{"formula": "MgTi2TaN4", "sg": "P4/mmm", "xc": "r²SCAN", "unit cell volume (Z = 1) [Å³]": 78.56}
{"formula": "Dy2Eu3Si3", "sg": "No. 127", "xc": "r²SCAN", "unit cell volume (32 atoms) [Å³]": 842.9}
{"formula": "In2AlP3", "sg": "P3m1", "xc": "DFT-LDA", "unit cell volume (6 atoms) [Å³]": 138.3}
{"formula": "Cu4MnS5", "sg": "No. 82", "xc": "MACE-MPA-0 (machine-learned potential)", "unit cell volume (Z = 2) [Å³]": 359.4, "volume per atom [Å³]": 17.97}
{"formula": "Mg3TeSe2", "sg": "Immm", "xc": "WC", "unit cell volume (Z = 2) [Å³]": 271.5}
{"formula": "K2RbAgCl4", "sg": "No. 10", "xc": "r²SCAN", "unit cell volume [Å³]": 239.3, "number of atoms in the cell": 8}
{"formula": "Sn5SiGe6", "sg": "P31m", "xc": "GGA-PBE", "unit cell volume (12 atoms) [Å³]": 341.0}
{"formula": "Ag4CaSb2", "sg": "No. 166", "xc": "r²SCAN", "unit cell volume (hexagonal axes) [Å³]": 470.0, "number of atoms in the cell": 21, "volume per atom [Å³]": 22.38}
{"formula": "orthorhombic cerium tantalate", "xc": "GGA-PBE", "unit cell volume (24 atoms) [Å³]": 333.6}
{"formula": "copper germanium telluride (Cu2GeTe3)", "sg": "No. 8", "xc": "BEEF-vdW", "unit cell volume (Z = 2) [Å³]": 341.5}
{"formula": "BiInAg", "sg": "No. 44", "xc": "WC", "unit cell volume [Å³]": 146.2, "number of formula units Z": 2}
{"formula": "C3H4N6O2", "sg": "No. 14", "xc": "r2SCAN+rVV10", "unit cell volume [Å³]": 572.4, "number of atoms in the cell": 60, "volume per atom [Å³]": 9.540}
{"formula": "InAl3P3Bi", "sg": "No. 156", "xc": "HSE", "unit cell volume [Å³]": 194.4, "number of formula units Z": 1}
{"formula": "Cu9Pd2La3", "sg": "No. 71", "xc": "r²SCAN", "unit cell volume (28 atoms) [Å³]": 482.2, "volume per atom [Å³]": 17.22}
{"formula": "tin (Sn)", "sg": "No. 74", "xc": "r²SCAN", "unit cell volume [Å³]": 110.3, "number of atoms in the cell": 4}
{"formula": "SnNa2GeBr6", "sg": "No. 146", "xc": "PET-MAD-S 1.6 (machine-learned potential)", "remark": "doubtful: the cell's symmetry or starting geometry may have kept it from a lower structure", "unit cell volume (hexagonal axes) [Å³]": 934.3, "number of formula units Z": 3}